Simulation summary

| Formula | Symmetry | Method | Result |
|---|---|---|---|
| Tl3Cu2CrF9 | C2/m | r2SCAN+U | magnitude of m_s(Cu) with SOC 0.41 μ_B; magnitude of m_s(Cr) with SOC 2.41 μ_B; net spin moment with SOC 3.99 μB per formula unit |
| Na4PaU3N8 | R-3m | r²SCAN | magnitude of m_s(U) with SOC 0.83 μ_B; net spin moment with SOC 0.91 μB per formula unit |
| Ba2UCmO6 | Fm-3m | r2SCAN+U | magnitude of m_s(U) with SOC 0.88 μ_B; Cm spin moment magnitude (with SOC) 6.08 μ_B; net spin moment with SOC 7.77 μB per formula unit |
| CeAuGe | P63mc | r²SCAN | magnitude of m_s(Ce) with SOC 0.99 μ_B |
| KNiPaO4 | Imma | r2SCAN+U | magnitude of m_s(Ni) with SOC 1.69 μ_B |
| Co2RuIr2 | C2/m | r²SCAN | magnitude of m_s(Co) with SOC 1.79 μ_B |
| MnPtAu2 | P4/mmm | r²SCAN | magnitude of m_s(Mn) with SOC 4.32 μ_B |
| Na2NiNpO6 | I4/mmm | r2SCAN+U | magnitude of m_s(Ni) with SOC 1.05 μ_B |